DFT results

At the r²SCAN+rVV10 level, LaPaTe4 (P21/m) shows a cell volume per atom of 32.3 A^3/atom.

According to r²SCAN + spin-orbit coupling, electrons in CuInGeSe₄ (I4̄, No. 82) has a thermopower S with 1e+18 carriers/cm³ at 900 K of -459 μV K⁻¹, a thermopower S with 1e+19 carriers/cm³ at 900 K of -278 μV K⁻¹, a thermopower S with 1e+20 carriers/cm³ at 900 K of -158 μV K⁻¹ and a thermopower S with 1e+21 carriers/cm³ at 900 K of -101 μV K⁻¹.

According to r²SCAN+rVV10, ZrSe3 (P21/m) has an electron effective mass m* of 0.40 mₑ.

At the r²SCAN level, LaSbSiO₆ (P3̄1c, No. 163) shows a proportion of the positive part of the thermal expansion coefficient α at 300 K cancelled by phonons with Grüneisen parameter γ < 0, from the r2SCAN functional of 8 % and a fully quasi-harmonic mean linear thermal expansivity at T = 300 K computed with r2SCAN of 3.8 ppm/K.